GGA-PBEsol gives V2CoNiSi2 [R3m] a unit cell volume (hexagonal axes, Z = 3) of 234.8 Å³ and a volume per atom of 13.04 Å³.
PET-OMAD-S (machine-learned potential) gives AgGaS2 [P-4m2] a unit cell volume of 83.70 Å³, a number of formula units Z of 1 and a volume per atom of 20.92 Å³.
GGA-PBE predicts that 2H-GaP has a unit cell volume of 83.53 Å³ and a number of formula units Z of 2.
PBE+D3(BJ) gives InB3N4 [Pmm2] a unit cell volume of 88.37 Å³ and a number of atoms in the cell of 8.
r2SCAN+D3(BJ) predicts that VSn2S6 [C2/m] has a unit cell volume (Z = 2) of 387.0 Å³ and a volume per atom of 21.50 Å³.
r2SCAN+D4 gives TaI4Br [C2/c] a unit cell volume of 995.5 Å³ and a number of atoms in the cell of 24.
r²SCAN gives Sm3Mg7Ga4 [C2/m] a unit cell volume (Z = 2) of 630.0 Å³.
r²SCAN predicts that MgRu2Ge2 [I4/mmm] has a unit cell volume of 169.4 Å³ and a number of formula units Z of 2.